Computed values

formula & symmetry & case & functional & remark & result \\
\hline
L12 Rh₃Ta & - & - & r2SCAN+rVV10 & - & net spin moment 0.00 μ_B/atom \\
FeInLa₂O₆ & #148 & - & optB86b-vdW & not the ground state & calculated band gap 0.33 eV \\
Sn₂CoO₅ & #63 & - & r2SCAN+U & - & electron effective mass m* 0.29 m_e \\
SrNiCmO₄ & #107 & - & HSE06 & - & calculated band gap in one spin channel 3.62 eV \\
LaNi4Si & Cmmm & - & HSE06 & - & near-Fermi-level density of states (DOS, window half-width ≈ 0.2 eV) 0.428 states/eV per atom \\
Zn₄Ni₉Sr & #140 & - & r2SCAN & - & saturation magnetization 0.13 T; spin polarization at the Fermi level -48 % \\
Au₂La₃Sb₃ & #194 & - & r2SCAN+rVV10 & metallic, and in good metals electrons carry most of the heat & Pugh's ratio B/G 1.85; longitudinal sound velocity 3.75 km/s; transverse wave speed cT 2.10 km/s; vm 2.34 km/s; θD 228 K; amorphous limit of the lattice thermal conductivity 0.47 W m-1 K-1 \\
V₅Se₆ & #162 & - & r2SCAN+rVV10 & - & site magnetic moment (max.) 2.23 μ_B; saturation magnetization 0.00 T; energy gain of the FM state over the most stable alternative spin configuration -93 meV per magnetic atom \\
CoGaGe & P4/nmm & Co 2p core level, reference: CoTe2, in space group 164 & r2SCAN & - & binding energy EB (EF = 0) 778.15 eV; core-level shift 0.09 eV; core-level shift in the initial-state approximation 0.19 eV; final-state contribution to the core-level shift -0.10 eV \\
In₃AgCa₃ & #12 & - & r2SCAN & - & shortest Ag–In distance 2.78 Å; first-neighbor distance r(In–In) 2.99 Å; shortest Ca–Ag distance 3.20 Å; shortest Ca–In distance 3.27 Å \\
ScPt₂O₆ & #162 & - & r2SCAN & - & average interband ε₂ between 800 and 2500 nm 3.6 \\
Pd8Ag & I4/mmm & - & r2SCAN & - & 450 nm reflectance 64 %; 550 nm reflectance 68 %; 633 nm reflectance 70 %; 650 nm reflectance 71 % \\
PuTlNa₂I₆ & #146 & - & r2SCAN+rVV10 & - & in-plane (ab) electron effective mass 31 m_e; c-axis electron effective mass 24 m_e \\
Zn₃CdO₄ & #115 & - & LDA+U & doubtful & direction-averaged optical dielectric constant 5.369; polarization-averaged long-wavelength refractive index 2.317 \\
ZrHf₃Sr₄O₁₂ & #2 & holes & r2SCAN + spin-orbit coupling & - & Seebeck coefficient (1e+18 cm⁻³ doping, 600 K) 865 μV/K; Seebeck coefficient (1e+19 cm⁻³ doping, 600 K) 666 μV/K; Seebeck coefficient (1e+20 cm⁻³ doping, 600 K) 468 μV/K; Seebeck coefficient (1e+21 cm⁻³ doping, 600 K) 271 μV/K \\
Ta₂Bi₂BaO₉ & #139 & holes & HSE06 + spin-orbit coupling & - & Seebeck coefficient (1e+18 cm⁻³ doping, 300 K) 630 μV/K; Seebeck coefficient (1e+19 cm⁻³ doping, 300 K) 433 μV/K; Seebeck coefficient (1e+20 cm⁻³ doping, 300 K) 245 μV/K; Seebeck coefficient (1e+21 cm⁻³ doping, 300 K) 95 μV/K \\
AlₓGa₁₋ₓSb (x = 0.875)/InₓAl₁₋ₓAs (x = 0.625) interface on AlP₀.₁₂₅Sb₀.₈₇₅(001) & - & - & HSE06 + spin-orbit coupling & - & conduction band step from the first layer to the second layer -0.860 eV; valence band step from the second layer to the first layer 0.379 eV; calculated band gap of the first layer 1.34 eV; calculated band gap of the second layer 0.863 eV \\
Ag₂LiGe & #225 & - & r2SCAN & - & colour parameter L* 64; CIELAB a* (+ red, − green) 10; color parameter b* -11; CIELAB chroma 15 \\
TiMgAg₂S₄ & #82 & - & r2SCAN & - & energy separation between the two highest valence bands 0.46 eV \\
GaCaH₅ & #4 & - & LDA & - & volume 9.7 Å3/atom \\
Ta3Se4 & P63/m & - & r2SCAN & metallic, and in good metals electrons carry most of the heat & Pugh's ratio B/G 1.66; longitudinal sound velocity 4.01 km/s; transverse wave speed cT 2.32 km/s; vm 2.57 km/s; θD 274 K; amorphous limit of the lattice thermal conductivity 0.62 W m-1 K-1 \\
I4/mmm TiGa3(001) on Fm-3m K2S(111) & - & - & r2SCAN+rVV10 & - & d_min (film–substrate) 2.37 Å; potential step due to the interface dipole 2.36 eV \\
Ta₂NiO₆ & #150 & at 300 kelvin & r2SCAN+U & - & third- to second-order force ratio F3/F2 in percent at classical thermal displacements 15; percent 4-phonon contribution to τ⁻¹ of heat-carrying phonons 5; wave-like tunneling share of κL in percent 8 \\
Cs2CuH4 & I4/mmm & - & HSE06 & doubtful & calculated band gap 0.26 eV \\